Simulation summary

Q: What does r2SCAN + SOC give for GaInZnTe2Se2 (P1)?
A: The valence-band ΔSO is 0.61 eV, the SOC-induced valence-band spin splitting is 0.00 meV, the linear-in-k valence-band spin-splitting parameter is 0.20 eV Å, the magnitude of the conduction-band spin splitting is 6 meV and the conduction band spin splitting parameter αc is 0.30 eV Å.

Task: estimate the r2SCAN + SOC result for LaHPo (P-6m2).
Answer: valence-band ΔSO 1.82 eV, SOC-induced valence-band spin splitting 4 meV, linear-in-k valence-band spin-splitting parameter 0.08 eV Å and magnitude of the conduction-band spin splitting 0.00 meV